compound; space group; functional; result
FeCoN2; P-4m2; PET-OMat-S (machine-learned potential); "unit cell volume (4 atoms) 38.03 Å³; volume per atom 9.507 Å³"
Pd2GaAl2; C2/m; DFT (PBEsol); "unit cell volume 158.4 Å³; number of atoms in the cell 10"